DFT results

r2SCANh gives C9H8BrNO2 (space group P-1) (at 6 GPa) a theoretical min. direct gap of 2.257 eV.
r²SCAN gives YRhAu2 (space group P4/mmm, tetragonal) a Fermi-level density of states g(E_F) in the presence of SOC of 0.14 per eV per atom.
r²SCAN gives Co3CuBeSi3 (space group R3) a bulk modulus B_0 of 213 GPa.
HSE predicts that Ga2AlP2As (space group I4/mmm, tetragonal) (on the lattice of In2AlP2As) has a theoretical VBM–CBM gap of 0.00 eV.